At the r²SCAN level, AlGa12Mg3 (space group P4/mmm) shows a Ga–Al nearest-neighbor distance of 2.88 angstrom, a NN Ga–Ga separation of 2.88 angstrom and a Mg–Ga nearest-neighbor distance of 2.92 angstrom.
According to r2SCAN+U, F4Fr2Ni (space group I4/mmm) has a Ni–F nearest-neighbor distance of 1.97 angstrom and a Fr–F nearest-neighbor distance of 3.02 angstrom.
According to r²SCAN, MgRh6Y5 (space group Immm) has an Y–Rh nearest-neighbor distance of 2.82 angstrom and a Mg–Rh nearest-neighbor distance of 2.90 angstrom.
At the r²SCAN level, AsO4Tl (space group Cmcm) shows an As–O nearest-neighbor distance of 1.68 angstrom and a Tl–O nearest-neighbor distance of 2.15 angstrom.
At the r²SCAN level, MgPt5 (space group Cmmm) shows a NN Pt–Pt separation of 2.73 angstrom and a Mg–Pt nearest-neighbor distance of 2.75 angstrom.
According to r2SCAN+U, CrO5P (space group Pnma) has a Cr–O nearest-neighbor distance of 1.53 angstrom and a P–O nearest-neighbor distance of 1.53 angstrom.
At the r²SCAN level, La2O3 (space group R-3) shows a La–O nearest-neighbor distance of 2.37 angstrom.
At the r2SCAN+rVV10 level, As5BiCa8 (space group I-4) shows a Ca–As nearest-neighbor distance of 2.93 angstrom and a Ca–Bi nearest-neighbor distance of 3.15 angstrom.